- amorphous Si42.86N57.14, Si-site Na, averaged over sites, EF = E_VBM, chemical potentials from bcc Na and elemental Si: DFT (r2SCAN) (remark: the same calculation in HSE06 failed its lab check in oxides; a learned potential made the glass) defect formation energy (q = -1) 7.29 eV, defect formation energy (q = -2) 8.60 eV, defect formation energy (q = -3) 10.28 eV
- MgPt2Ag (P4/mmm, No. 123): DFT (r2SCAN) resistivity–mean free path product along the worst axis 11.0 ×10⁻¹⁶ Ω m²
- Ti6FePd (C2/m): DFT (r2SCAN) spectral width of the hyperbolic regime 0.00 eV, average interband ε₂ between 800 and 2500 nm 45
- Ge4Te5 (R3m, No. 160), treated as non-magnetic: r2SCAN+rVV10 theoretical density 6.24 g/cm³, cohesive energy 3.23 eV per atom, electronic density of states at the Fermi level N(EF) 0.378 per eV per atom
- MgGaN (P4/nmm, No. 129): DFT (r2SCAN) density of states at the Fermi energy 0.086 per eV per atom
- MgIrO4 (P21/c, No. 14): time-dependent r2SCAN position of the main maximum of −Im(1/ε) in TD-DFT 27.8 eV
- Mn2TiSe3 (Pm, No. 6): r2SCAN+rVV10 largest sphere-integrated spin magnetic moment 4.25 μ_B
- Pt4Cu5Ge (P-1, No. 2): DFT (r2SCAN) bulk modulus B 202 GPa
- PtCu2Zn6 (P-3m1): DFT (r2SCAN) Fermi-level DOS including spin-orbit effects 0.19 per eV per atom, binding energy per atom relative to free atoms (SOC included) 2.60 eV per atom
- CaPd4Ga8 (I4/mmm): DFT (r2SCAN) CIE 1976 lightness 83, colour parameter a* -1, colour coordinate b* 1, CIELAB chroma 2
- Cr5Se8 (C2/m, No. 12): DFT (r2SCAN) shear modulus 24.9 GPa, Young's modulus 62.4 GPa, Poisson ratio 0.25, theoretical density 4.96 g/cm³, bulk modulus 40.4 GPa, universal anisotropy 0.42
- Zn6SeTe5 (P3m1): PET-OMat-S (machine-learned potential) softest optical mode frequency at q = 0 (negative if unstable) 25.17 cm-1, average κL at 300 K 6.927 W m-1 K-1, lattice thermal conductivity κ⊥ (normal to c) at 300 K 7.366 W m-1 K-1, c-axis component of the lattice thermal conductivity tensor at 300 K 6.050 W m-1 K-1, lattice thermal conductivity (κxx + κyy + κzz)/3 at 300 K with one isotope per element 7.111 W m-1 K-1
- Ba3MoO6 (C2/m, No. 12), (010) in-plane biaxial strain of +2%, no out-of-plane cell relaxation: DFT (PBEsol) static dielectric constant 49.8
- Ti6C2O (P42/mnm, No. 136): DFT (r2SCAN) CIE 1976 lightness 74, colour parameter a* 0.00, colour coordinate b* 0.00, CIELAB chroma 0.00
- TlGa(SeO4)2 (C2/m, No. 12): DFT (r2SCAN) Vzz at the Tl nucleus -6.67 ×10²¹ V/m², η of the EFG at Tl 0.46, Vzz at the Ga nucleus 1.54 ×10²¹ V/m², η of the EFG at Ga 0.97, magnitude of CQ(Ga) 6.35 MHz, highest ν_NQR(Ga) 3.64 MHz
- ZrIr2Zn (P4/mmm, No. 123), (110) in-plane biaxial strain of +1.5%, no out-of-plane cell relaxation: DFT (r2SCAN) softest optical mode frequency at q = 0 (negative if unstable) 111.0 cm-1
- TiGeSi (010) (Cmcm, No. 63): DFT (r2SCAN) surface formation energy 1.48 J m⁻²
- PaRuAsH (P4/nmm, No. 129): DFT (r2SCAN) CIE 1976 lightness 74, colour parameter a* 1, colour coordinate b* -5, CIELAB chroma 6
- rhombohedral B4C, vacant B site, Wyckoff position 18h (0.17, 0.83, 0.14): r2SCAN with HSE06 band edges (0/+1) thermodynamic transition level above the valence band edge 0.71 eV, (0/+1) thermodynamic transition level below the conduction band edge 1.82 eV, (-1/0) thermodynamic transition level above the valence band edge 1.47 eV, (-1/0) thermodynamic transition level below the conduction band edge 1.06 eV
- Tl3Ni2PaO6 (C2/m, No. 12): r2SCAN+U Pa 6d orbital occupancy per atom 1.7, protactinium 6d band centre (filled states only, valence band top at zero) -3.96 eV, Pa 5f orbital occupancy per atom 1.6, protactinium 5f band centre (filled states only, valence band top at zero) -2.02 eV, O 2p orbital occupancy per atom 4.9, oxygen 2p band centre (filled states only, valence band top at zero) -2.46 eV
- Y2In3N5 (P2/m): DFT (r2SCAN) total magnetic moment per atom 0.00 μB/atom
- amorphous As21In17Se56S6: r2SCAN with HSE06's shift (remark: a learned potential made the glass) optical constant n at 1550 nm 2.815
- PtSi29N40 (P1): hybrid DFT (HSE06) computed electronic band gap 1.74 eV
- In2Ga3N5 (Cm): PET-OMat-S (machine-learned potential) atomic volume 13.4 Å³ per atom
- PrCuPb (P63/mmc), electrons: r2SCAN with spin–orbit coupling (remark: The undoped crystal's own electrons and holes change the coefficient by 10 μV/K or more up to 10²¹ per cm³ at 300 K, up to 10²¹ at 600 K and up to 10²¹ at 900 K, and the second set's often at heavier doping and lower temperature too. Those values hang on the overlap, and on giving electrons and holes the same relaxation time. r2SCAN can close a real gap. In the DFT code and without spin-orbit coupling, HSE06 gives these bands no gap) peak thermoelectric power factor per relaxation time at 300 K 1.9 ×10¹⁰ W/(m K² s), peak thermoelectric power factor per relaxation time at 600 K 5.4 ×10¹⁰ W/(m K² s), peak thermoelectric power factor per relaxation time at 900 K 10 ×10¹⁰ W/(m K² s)
- CdZn2Sb3 (P21/c, No. 14), temperature: 600, bands: hse06, carriers: holes, doping: 19: strained cells' stresses (r2SCAN) input longitudinal modulus for the AMSET calculation 84 GPa
- Y2Pd3Zn5 (C2/c): DFT (r2SCAN) density of states at the Fermi energy 0.39 per eV per atom
- anatase TiO2, pair made of O-site F and Ti-site Mg: DFT (r2SCAN) (remark: the host may rearrange around F_O–Mg_Ti(+1)) metastable (0/+1) thermodynamic transition level above the valence band edge 0.27 eV
- La2SbTe (P4/mmm, No. 123): r2SCAN+rVV10 small-sphere absorption in water over the 400–700 nm range 12 μm²/μm³, small-sphere absorption in water over the 700–1350 nm range 14 μm²/μm³
- GdPdCd (P-62m, No. 189): DFT (r2SCAN) bulk modulus B 87 GPa
- CaYbBr4 (C2/m, No. 12): r2SCAN shifted to the HSE06 gap with spin–orbit coupling refractive index extrapolated to infinite wavelength 1.80, optical dielectric constant 3.23, real refractive index (589 nm) 1.87, long-wavelength refractive-index anisotropy 0.102, Δn(589 nm) 0.154, Abbe's number 9.6
- HfFeIr4Zn2 (P4/mmm): DFT (r2SCAN) real part of the dielectric constant at a wavelength of 633 nm 8.7, absorptive part ε2 of the complex permittivity for 633 nm light 26